1. Nb2Cr3Al (space group R-3m): r2SCAN meta-GGA L* 82, CIELAB a* -2, CIE b* 2, colour coordinate C* (CIELAB) 3
2. TiTaB4 (space group Immm): r2SCAN meta-GGA L* 79, CIELAB a* 3, CIE b* 9, colour coordinate C* (CIELAB) 10
3. Zr2Pd3Zn2 (space group C2/m): r2SCAN meta-GGA L* 75, CIELAB a* 2, CIE b* 2, colour coordinate C* (CIELAB) 3
4. ScZr$_6$Co$_2$ (space group Immm, #71): r2SCAN meta-GGA L* 80, CIELAB a* -1, CIE b* 1, colour coordinate C* (CIELAB) 1